{"compound": "orthorhombic SnSi5C6", "space_group": "No. 25", "method": "WC", "cell volume V (12 atoms) [Å³]": 134.1}
{"compound": "trigonal Ce2O2Se", "space_group": "No. 164", "method": "r2SCAN", "unit cell volume [Å³]": 99.80, "number of atoms in the cell": 5, "volume per atom [Å³]": 19.96}
{"compound": "Ti4ZrN4", "space_group": "I4/m", "method": "HSE06", "volume of the unit cell [Å³]": 195.7, "number of atoms in the cell": 18}
{"compound": "PtSnI6", "space_group": "R-3", "method": "r2SCAN+rVV10", "unit-cell volume (hexagonal axes) [Å³]": 868.6, "number of atoms in the cell": 24, "volume per atom [Å³]": 36.19}
{"compound": "CoNiP", "space_group": "P4/nmm", "method": "WC", "volume of the unit cell [Å³]": 64.04, "number of formula units Z": 2}
{"compound": "tetragonal RbAl2SbTe2", "space_group": "No. 115", "method": "optB86b-vdW", "cell volume (6 atoms) [Å³]": 197.1, "volume per atom [Å³]": 32.85}
{"compound": "dolomite CaMgC2O6", "space_group": "R-3", "method": "PET-OMAD-S (machine-learned potential)", "unit cell volume (hexagonal axes, 30 atoms) [Å³]": 318.8, "volume per atom [Å³]": 10.63}
{"compound": "orthorhombic Eu3Zn4Si4", "space_group": "No. 71", "method": "PBE+U", "unit cell volume [Å³]": 463.5, "number of formula units Z": 2}
{"compound": "monoclinic NaZr2TiF11", "space_group": "No. 12", "method": "r2SCAN+U", "unit cell volume [Å³]": 443.1, "number of formula units Z": 2, "volume per atom [Å³]": 14.77}
{"compound": "rhombohedral ordered Cd0.5Zn0.5Se", "space_group": "No. 160", "method": "PBEsol", "conventional cell volume (hexagonal axes, 12 atoms) [Å³]": 303.4, "volume per atom [Å³]": 25.28}
{"compound": "monoclinic Ni3Sn2Sb2", "space_group": "No. 12", "method": "PBEsol", "unit cell volume [Å³]": 248.8, "number of formula units Z": 2}
{"compound": "tetragonal Cs2KInBr4", "space_group": "No. 139", "method": "r2SCAN", "unit cell volume (16 atoms) [Å³]": 691.6}
{"compound": "MgNiP", "space_group": "P4/nmm", "method": "r2SCAN", "volume of the unit cell (Z = 2) [Å³]": 83.85}
{"compound": "Zn2Hg2SSe3", "space_group": "R3m", "method": "r2SCAN", "volume of the unit cell (hexagonal axes) [Å³]": 603.1, "number of formula units Z": 3, "volume per atom [Å³]": 25.13}
{"compound": "monoclinic Fe4CoAs3Se", "space_group": "No. 8", "method": "r2SCAN", "volume of the unit cell [Å³]": 286.2, "number of atoms in the cell": 18}
{"compound": "orthorhombic Rb3Cu2I5", "space_group": "No. 71", "method": "MACE-MPA-0 (machine-learned potential)", "volume of the conventional unit cell (Z = 2) [Å³]": 774.1}
{"compound": "orthorhombic MgCd3Se3Te", "space_group": "No. 25", "method": "r2SCAN", "unit cell volume (8 atoms) [Å³]": 190.5}
{"compound": "monoclinic CaLa2ZrSe6", "space_group": "No. 14", "method": "r2SCAN+rVV10", "volume of the conventional unit cell (20 atoms) [Å³]": 542.0}
{"compound": "monoclinic Sc2O3", "space_group": "No. 15", "method": "PBE", "unit-cell volume [Å³]": 512.0, "number of atoms in the cell": 40}
{"compound": "monoclinic Ag2In2SiS6", "space_group": "No. 9", "method": "r2SCAN+rVV10", "cell volume V [Å³]": 992.2, "number of formula units Z": 4, "volume per atom [Å³]": 22.55}
{"compound": "paraelectric LiNbO3", "space_group": "R-3c", "method": "PET-OMAD-S (machine-learned potential)", "unit-cell volume (hexagonal axes, Z = 6) [Å³]": 317.6}
{"compound": "tetragonal LaMn2As2", "space_group": "No. 139", "method": "PBE", "conventional cell volume [Å³]": 195.9, "number of formula units Z": 2}
{"compound": "orthorhombic CoPdGeSi", "space_group": "No. 31", "method": "PBE", "cell volume [Å³]": 114.0, "number of formula units Z": 2}
{"compound": "GaAlSe2Br2", "space_group": "Pm", "method": "r2SCAN", "unit cell volume (6 atoms) [Å³]": 173.9}